Computed values

compound, space group, case, functional, remark, result
HgSrO2, P6_3/mmc, on the lattice of CaHgO2, HSE06, -, calculated band gap 3.8 eV
RuMn, Pm-3m, -, r2SCAN+SOC, -, "orbital moments (spins along a, Mn) 0.022 μB; orbital moments (spins along a, Ru) 0.046 μB"
K3LiCuSiAs3, P21/m, -, HSE06, -, calculated least direct gap 1.09 eV; calculated band gap with spin-orbit coupling 0.99 eV
RuHfBa2O6, Fm-3m, -, r2SCAN, -, log moment slope with log volume 0.10; hydrostatic bulk modulus 178 GPa
MnZr5Si3, P-62m, -, r2SCAN, -, calculated band gap 0.0 eV
SmNiAs, P-6m2, -, r2SCAN, "metallic, and in good metals electrons carry most of the heat", bulk over shear modulus 2.04; longitudinal sound speed 4.77 km/s; transverse sound speed 2.60 km/s; mean sound speed 2.90 km/s; Debye temperature 323 K; minimum lattice thermal conductivity 0.78 W/(m K)
Hf4S3Se5, P3m1, "Te substituting for Se (site 4 of 5), 1 in 20", HSE06+D3(BJ), -, calculated widest gap near the Fermi level 0.746 eV; calculated gap between filled and empty levels 0.746 eV
IrAlTlO6, P-31c, Ir-193 Mossbauer data, r2SCAN, -, isomer shift against Ir metal (Ir) 0.85 mm/s
RbLuSe2O6, P6_3mc, -, HSE06, -, calculated least direct gap 6.35 eV; calculated band gap with spin-orbit coupling 6.19 eV
Ca3N2, R-3c, -, r2SCAN, -, magnetic moment 0.0 μB per atom
RbGe3As3, Pnma, -, r2SCAN+rVV10, -, electron effective mass 0.37 electron masses
NiPS, Pca21, -, r2SCAN, -, mean Bader basin volume (Ni) 10.3 Å³; mean Bader basin volume (P) 15.0 Å³; mean Bader basin volume (S) 17.4 Å³
Zn2AuCuMg2Sc2, P-4m2, -, r2SCAN, -, states at the Fermi level per eV per atom of its element (Sc 3d) 1.13; states at the Fermi level per eV per atom of its element (Cu 3d) 0.088; states at the Fermi level per eV per atom of its element (Au 5d) 0.088; states at the Fermi level per eV per atom of its element (Zn 3d) 0.011
C8H5N4NaO4, P-1, holes, HSE06+SOC, "The holes are so heavy that they may hop rather than move in bands, which the calculation assumes", Seebeck coefficient at 300 K (doping 1e+18 per cm³) 774 μV/K; Seebeck coefficient at 300 K (doping 1e+19 per cm³) 576 μV/K; Seebeck coefficient at 300 K (doping 1e+20 per cm³) 377 μV/K; Seebeck coefficient at 300 K (doping 1e+21 per cm³) 178 μV/K
NiPd4Cu5, P4/mmm, -, r2SCAN, -, plasma frequency 5.02 eV; rms Fermi velocity 4.61 ×10⁵ m/s; resistivity times mean free path 12.3 ×10⁻¹⁶ Ω m²; lowest plasma frequency 4.84 eV; highest plasma frequency 5.10 eV; resistivity times mean free path along best axis 11.7 ×10⁻¹⁶ Ω m²
In4MnZnSe8, P-4, -, r2SCAN+rVV10, -, nearest neighbours (Zn–Se) 2.47 Å; nearest neighbours (Mn–Se) 2.53 Å; nearest neighbours (In–Se) 2.60 Å
Mg14HfZr, Pm, -, r2SCAN, -, electrons outside the atoms per formula unit 1.01
ZnC5PO3NH6Cl2, P2_1/c, -, r2SCAN+D4, -, shear modulus 7 GPa; Young's modulus 19 GPa
UCs3S4, Cmmm, -, r2SCAN+rVV10, -, energy above hull 53 meV/atom; cohesive energy 4.13 eV/atom; density 4.58 g/cm³; formation energy with spin-orbit coupling -1.564 eV/atom
chalcopyrite CdGeP2, I-42d, -, PBEsol, -, lowest optical phonon at the zone centre (negative if imaginary) 60.11 cm⁻¹
platinum(II) sulfate, P4_2/m, -, r2SCAN, without LO-TO splitting, highest zone-center phonon 1153 cm⁻¹
AgInO2(11-20) on a HfS2(0001) substrate, -, -, r2SCAN+rVV10, -, work of separation 0.442 J/m²; shortest distance across 2.82 Å; interface dipole -0.186 eV
RaAmP2O8, C2/c, -, r2SCAN, -, mean Bader charge (Ra) 1.76 e; mean Bader charge (Am) 2.51 e; mean Bader charge (P) 3.87 e; mean Bader charge (O) -1.50 e
Sn3Ge7Si2, Cm, -2% biaxial strain in the (010) plane, GFN1-xTB (tight binding), -, volume 25 Å³ per atom